Computed values

1. ε-Bi2O3: r2SCAN computed bandgap energy 2.70 eV [lab value: Bi2O3 (phase not stated): band gap = 2.8 eV (300 K, direct)]
2. Cu2GeS3TeZn [Cm, No. 8], temperature: 300 K: r2SCAN a-axis κph within one 100 nm crystallite 3.1 W m⁻¹ K⁻¹, lattice contribution to the thermal conductivity along b within one grain of size 100 nm 3.0 W m⁻¹ K⁻¹, intragrain lattice thermal conductivity along c for a grain size of 100 nm 2.7 W m⁻¹ K⁻¹
3. Au4Sc2SnZn [R-3m, No. 166]: r2SCAN bulk modulus B 114 GPa
4. TlV3O6(SeO3)2 [P63], at 600 K: r2SCAN+rVV10 median group velocity vg of the heat carriers in the most thermally resistive direction 1.0 km s⁻¹, median τ of heat-carrying phonons along the direction of lowest κ 1.2 ps
5. C24H46Cl2P2Pd [P-1, No. 2]: r2SCAN+rVV10 shifted to the HSE06 gap direct absorption onset at α = 1 μm⁻¹ 4.36 eV, computed E_onset − Eg 0.51 eV, direct absorption onset at α = 10 μm⁻¹ 4.46 eV, absorption coefficient at 589 nm from direct transitions 0.00 per μm, η_max of an ideal 0.5 μm thick solar cell (direct transitions only) 0.0 %
6. CHfLiO7P [Pmn2_1, No. 31]: r2SCAN shifted to the HSE06 gap refractive index at 589 nm for light polarized along a 1.52, b-axis refractive index at 589 nm 1.55, c-axis refractive index at 589 nm 1.50
7. InSnVCl6 [P312]: r2SCAN+U+rVV10 CBM effective mass 3.50 m_0
8. spinel CdIn2O4 [Fd-3m], Sn on In's site: a hydrogen-like model (on r2SCAN's band mass) (remark: a hydrogen-like estimate) DD-RSH-CAM donor ionization energy 0.03 eV, deepest defect level from the nearest band edge (DD-RSH-CAM) 0.03 eV